Computed values

Ba4SbI4Cl [Immm, No. 71] | PBEsol0+SOC (remark: doubtful: the cell and its end members may not have kept one structure) | ΔE_mix vs. C2/m Ba4SbI5 and C2/m Ba4SbCl5 16.04 meV per atom